First-principles data

Q: What does WC give for InGaAlP$_{3}$ in No. 44?
A: The hole effective mass (harmonic mean over directions) is 0.231 m_e.